Calculated properties

Compound	Space group	System	Theory	Remark	Result	measured
CoIr	Pmma	-	r2SCAN meta-GGA	-	distance to the convex hull 39 meV/atom; energy of cohesion 5.89 eV atom⁻¹; DOS(E_F) 0.94 per eV per atom; Sommerfeld constant without mass enhancement 4.44 mJ/(mol K²); density ρ 16.5 g cm⁻³; ΔH_f (incl. SOC) 0.032 eV atom⁻¹	-
PbDyCuSe3	Pnma	-	r2SCAN meta-GGA	-	heat capacity C_v at 50 K 73.8 J/(mol K); heat capacity C_v at 100 K 119.4 J/(mol K); heat capacity C_v at 200 K 141.0 J/(mol K); heat capacity C_v at 298 K 145.8 J/(mol K); heat capacity C_v at 600 K 148.8 J/(mol K); heat capacity C_v at 1000 K 149.4 J/(mol K)	-
BaCoZnAl	R3m	-	PBEsol+DMFT	-	Sommerfeld parameter γ 9.516 mJ/(mol K²)	-
NiSb with 4 of 10 Ni atoms replaced by Zn and 2 of 10 Sb atoms by Pb	-	-	r2SCAN meta-GGA	it fails the test of stability	volume change on formation from the elements -10.77 %; heat of formation (ΔH_form) -0.1217 eV/atom; E_hull (compound itself excluded from the hull) 0.0625 eV/atom	-
CaRh2GeSi	P4/nmm	-	r2SCAN meta-GGA	-	distance to the convex hull 73 meV/atom; energy of cohesion 5.19 eV atom⁻¹; DOS(E_F) 0.40 per eV per atom; Sommerfeld constant without mass enhancement 4.70 mJ/(mol K²); density ρ 6.72 g cm⁻³	-
YNi2Rh3	P6/mmm	-	r2SCAN meta-GGA	-	distance to the convex hull 38 meV/atom; energy of cohesion 5.32 eV atom⁻¹; DOS(E_F) 0.90 per eV per atom; Sommerfeld constant without mass enhancement 12.72 mJ/(mol K²); density ρ 9.31 g cm⁻³	-
Al	Fm-3m	-	r2SCAN, quasi-harmonic to first order, at constant pressure, with the electrons' part, if any	-	constant-pressure heat capacity C_p at room temperature computed with the r2SCAN functional 23.4 J/(mol K)	heat capacity = 24.2 J/(mol K) (fcc, 273 to 373 K)
Pd6Ge2As	P-62m	-	r2SCAN meta-GGA	-	distance to the convex hull 5 meV/atom; energy of cohesion 4.39 eV atom⁻¹; DOS(E_F) 0.18 per eV per atom; Sommerfeld constant without mass enhancement 3.78 mJ/(mol K²); density ρ 10.43 g cm⁻³	-
Er3Tl4	R-3	temperature: 300	PET-OMat, anharmonic (SCPH), at 300 K, on a structure that the potential relaxed and DFT didn't	-	mean atomic volume at room temperature by SCPH with a machine-learned force field (MLFF) 27.36 Å3/atom; vibrational entropy at 300 K by SCPH in a learned potential 384.3 J/(mol K)	-
BeCdGe2P4	I-4	-	PET-OMAD-S (machine-learned potential)	-	minimum optical phonon frequency ω_min at the Γ point (imaginary modes negative) 88.53 cm^-1; orientation-averaged linear thermal expansion coefficient α_L(300 K) 4.737 10⁻⁶/K; Grüneisen γ(300 K) 0.627; C_p at room temperature 170.16 J/(mol K); entropy at 298.15 K 201.44 J/(mol K)	-
NiAl6(11-20)	R-3	film 11.0 angstroms in thickness	PBEsol+DMFT	-	Sommerfeld parameter γ 6.804 mJ/(mol K²)	-
In3TeSe3	R-3	-	r2SCAN+rVV10	-	distance to the convex hull 109 meV/atom; energy of cohesion 3.15 eV atom⁻¹; DOS(E_F) 0.20 per eV per atom; Sommerfeld constant without mass enhancement 3.29 mJ/(mol K²); density ρ 5.69 g cm⁻³; ΔH_f (incl. SOC) -0.498 eV atom⁻¹	-
half-Heusler ZrPtSn	-	-	PET-OMAD-S (machine-learned potential)	-	minimum optical phonon frequency ω_min at the Γ point (imaginary modes negative) 164.8 cm^-1; orientation-averaged linear thermal expansion coefficient α_L(300 K) 7.412 10⁻⁶/K; Grüneisen γ(300 K) 1.588; C_p at room temperature 72.30 J/(mol K); entropy at 298.15 K 107.97 J/(mol K)	-
Hf2ZrRh4Si4	Immm	-	r2SCAN meta-GGA	-	distance to the convex hull 9 meV/atom; energy of cohesion 6.43 eV atom⁻¹; DOS(E_F) 0.48 per eV per atom; Sommerfeld constant without mass enhancement 12.3 mJ/(mol K²); density ρ 9.50 g cm⁻³; ΔH_f (incl. SOC) -1.080 eV atom⁻¹	-
MoRu5Si4	P4/mmm	-	r2SCAN meta-GGA	-	distance to the convex hull 0.0 meV/atom; energy of cohesion 6.13 eV atom⁻¹; DOS(E_F) 0.26 per eV per atom; Sommerfeld constant without mass enhancement 6.1 mJ/(mol K²); density ρ 9.28 g cm⁻³	-
YAcO2Se	P4mm	-	r2SCAN meta-GGA	-	vibrational contribution to the entropy at 50 K 16.0 J/(mol K); vibrational contribution to the entropy at 100 K 48.0 J/(mol K); vibrational contribution to the entropy at 200 K 103.5 J/(mol K); vibrational contribution to the entropy at 298 K 144.5 J/(mol K); vibrational contribution to the entropy at 600 K 225.5 J/(mol K); vibrational contribution to the entropy at 1000 K 288.0 J/(mol K)	-
Sr4Ag9In13	P-6m2	-	r2SCAN meta-GGA	-	distance to the convex hull 21 meV/atom; energy of cohesion 2.78 eV atom⁻¹; DOS(E_F) 0.42 per eV per atom; Sommerfeld constant without mass enhancement 25.7 mJ/(mol K²); density ρ 7.30 g cm⁻³	-
chalcopyrite BeGeAs2	-	-	r2SCAN, harmonic	-	r2SCAN first phonon gap ω_top/ω_bottom (no gap = 1) 1.12; zero-point energy E_ZP from r2SCAN phonons 49.1 meV/atom; vibrational contribution to the entropy at 298 K using the r²SCAN functional 103.2 J/(mol K)	-
GaAl3N4	P-43m	-	r2SCAN meta-GGA	-	vibrational contribution to the entropy at 50 K 1.6 J/(mol K); vibrational contribution to the entropy at 100 K 12.8 J/(mol K); vibrational contribution to the entropy at 200 K 49.6 J/(mol K); vibrational contribution to the entropy at 298 K 90.4 J/(mol K); vibrational contribution to the entropy at 600 K 197.6 J/(mol K); vibrational contribution to the entropy at 1000 K 291.2 J/(mol K)	-
CaAuAl	P4/nmm	-	r2SCAN meta-GGA	-	distance to the convex hull 38 meV/atom; energy of cohesion 3.75 eV atom⁻¹; DOS(E_F) 0.48 per eV per atom; Sommerfeld constant without mass enhancement 3.39 mJ/(mol K²); density ρ 6.60 g cm⁻³; ΔH_f (incl. SOC) -0.744 eV atom⁻¹	-
Ag3In2Sn	Cmcm	-	r2SCAN meta-GGA	-	distance to the convex hull 69 meV/atom; energy of cohesion 2.76 eV atom⁻¹; DOS(E_F) 0.37 per eV per atom; Sommerfeld constant without mass enhancement 5.28 mJ/(mol K²); density ρ 8.47 g cm⁻³; ΔH_f (incl. SOC) 0.020 eV atom⁻¹	-
Sr2Ir3As4	Fmmm	-	r2SCAN meta-GGA	-	distance to the convex hull 82 meV/atom; energy of cohesion 4.76 eV atom⁻¹; DOS(E_F) 0.58 per eV per atom; Sommerfeld constant without mass enhancement 12.24 mJ/(mol K²); density ρ 9.05 g cm⁻³; ΔH_f (incl. SOC) -0.695 eV atom⁻¹	-
AuRhS2	R-3m	-	DFT (PBEsol)	-	minimum optical phonon frequency ω_min at the Γ point (imaginary modes negative) 83.86 cm^-1; orientation-averaged linear thermal expansion coefficient α_L(300 K) 3.464 10⁻⁶/K; linear thermal expansivity normal to the c-axis at room temperature 1.223 10⁻⁶/K; α_c at room temperature 7.945 10⁻⁶/K; Grüneisen γ(300 K) 0.587; C_p at room temperature 87.12 J/(mol K)	-
Ba3Co4Ge4	I-43m	-	r2SCAN meta-GGA	-	distance to the convex hull 222 meV/atom; energy of cohesion 3.90 eV atom⁻¹; DOS(E_F) 0.45 per eV per atom; Sommerfeld constant without mass enhancement 11.7 mJ/(mol K²); density ρ 6.66 g cm⁻³	-